DFT results

We ran PET-OMAD-S (machine-learned potential) on MgAg in #166 and found that its mean coefficient of linear thermal expansion at room temperature is 23.20 10⁻⁶/K, its macroscopic Grüneisen parameter at room temperature is 2.098, its constant-pressure heat capacity (Cp) at room temperature is 49.34 J/(mol K) and its entropy (298.15 K) is 75.74 J/(mol K). As measured, MgAg (Pm-3m) has a heat capacity of 50.2 J/(mol K) (298 K). As measured, MgAg (Pm-3m) has a linear thermal expansion coefficient of 21 10⁻⁶/K (293 K).